Simulation summary

| compound | symmetry | functional | result |
|---|---|---|---|
| trigonal Rb$_2$Sn$_2$AsBi | P3m1 | DFT (PBEsol) | unit-cell volume 217.9 Å³; number of atoms in the cell 6 |
| tetragonal Ti$_2$VPtN | P4/mmm | rVV10 | unit-cell volume (Z = 1) 67.13 Å³ |
| Ti2RuIr | Fm-3m | DFT (r2SCAN) | unit-cell volume (Z = 4) 233.5 Å³ |
| 1T-PdS$_2$ | - | rVV10 | unit-cell volume (3 atoms) 54.81 Å³ |
| Al5P3Bi2 | R3m | DFT (PBEsol) | unit-cell volume (hexagonal axes, Z = 3) 733.1 Å³; volume per atom 24.44 Å³ |
| rhombohedral NaLiTaNbO$_6$ | R3 | SevenNet-l3i5 (machine-learned potential) | unit-cell volume (hexagonal axes) 354.3 Å³; number of formula units Z 3; volume per atom 11.81 Å³ |
| rhombohedral SrVO$_3$F | R3 | DFT (r2SCAN) | unit-cell volume (hexagonal axes) 780.8 Å³; number of formula units Z 9 |
| Ni5Ga3 | Cmmm | MACE-MPA-0 (machine-learned potential) | unit-cell volume 190.9 Å³; number of formula units Z 2 |
| Co2CuIn | P4/mmm | DFT (r2SCAN) | unit-cell volume (Z = 1) 54.40 Å³ |
| monoclinic Ir$_3$Te$_4$Se$_2$ | C2/m | DFT (r2SCAN) | unit-cell volume (Z = 2) 409.3 Å³; volume per atom 22.74 Å³ |
| hexagonal InBi | P6$_3$/mmc | DFT (PBE) | unit-cell volume 127.5 Å³; number of formula units Z 2; volume per atom 31.87 Å³ |
| brannerite-type ZnV2O6 | C2/m | DFT (r2SCAN) | unit-cell volume (18 atoms) 197.3 Å³ |